DFT results

1. YAu2GaAl (P4/nmm): PBEsol (remark: doubtful: two programs disagree under PBEsol) real part of the complex refractive index at 193 nm 0.974